Simulation summary

We ran r²SCAN+rVV10 on ScInTe$_{2}$ (space group I4/mcm, tetragonal) and found that its conventional cell volume (16 atoms) is 521.0 Å³ and its volume per atom is 32.56 Å³.

When Ru$_{2}$RhCoAl$_{4}$ (space group R3m, rhombohedral) is calculated with DFT-PBEsol, the unit-cell volume (hexagonal axes) is 305.3 Å³ and the number of formula units Z is 3.

When stannous oxide (space group Fm-3m, cubic) is calculated with rVV10, the unit cell volume (8 atoms) is 136.3 Å³.

We ran DFT-r2SCAN on CuAu$_{7}$Al$_{2}$ (space group I4/mmm, tetragonal) and found that its unit cell volume (Z = 2) is 350.2 Å³.

We ran rev-vdW-DF2 on Li2In2SiS6 (space group Cc) and found that its unit-cell volume is 965.4 Å³, its number of formula units Z is 4 and its volume per atom is 21.94 Å³.

We ran Stillinger-Weber (force field) on Cd$_{3}$HgSeTe$_{3}$ (space group R3m, rhombohedral) and found that its cell volume V (hexagonal axes) is 775.5 Å³ and its number of atoms in the cell is 24.

When Ca$_{4}$Ag$_{2}$ZnGa (space group R-3m, rhombohedral) is calculated with DFT-r2SCAN, the conventional cell volume (hexagonal axes, Z = 3) is 593.3 Å³.

When Sr2CaTi2O7 (space group I4mm) is calculated with MACE-MPA-0+D3(BJ) (machine-learned potential), the cell volume V (Z = 2) is 303.7 Å³.